DFT results

Task: estimate the DFT (PBEsol) result for germanium.
Answer: volume of the conventional unit cell 183.9 Å³ and number of atoms in the cell 8